DFT results

MnMoCo2 (P4/mmm) by WC → net moment 1.12 μB/formula unit
Cs2BaIrO4 (I-4m2) by r²SCAN0 (remark: not the ground state) → net magnetic moment 0.00 μB per formula unit
WTiY<sub>2</sub>O<sub>8</sub> (I-4) by r2SCAN → magnetic moment 0.00 μB per formula unit
TaAl<sub>3</sub>LaSr<sub>3</sub>O<sub>12</sub> (Amm2) by r2SCAN → magnetic moment 0.99 μB/formula unit
Al<sub>2</sub>Co<sub>3</sub>Ru<sub>3</sub> (P-6m2) by LDA (remark: another spin order may be lower) → total magnetic moment per formula unit 3.00 μB
KI3Cl2 (P21/m) by r²SCAN+rVV10 → magnetic moment per formula unit 0.00 μB
Ga<sub>2</sub>Co<sub>3</sub>Ge (Cmmm) by r2SCAN → total spin moment 1.93 μB/formula unit
Gd2Co7-type Ni<sub>7</sub>Y<sub>2</sub> by r²SCAN+rVV10 → magnetic moment 1.81 μB per formula unit
CuBi<sub>2</sub>O<sub>2</sub>Br<sub>3</sub> (P-42m) by vdW-DF3-opt2 → total spin moment per formula unit 0.00 μB
Zn17CoW18N36 (P-3m1) by r2SCAN (remark: the magnetic order is undecided) → net moment 0.00 μB/formula unit
Lu2O2ICl (P4mm) by r²SCAN+rVV10 → total moment μ<sub>tot</sub> 0.00 μB per formula unit
HfMgN<sub>2</sub> (R-3m) by r²SCAN+rVV10 → magnetic moment per formula unit 0.00 μB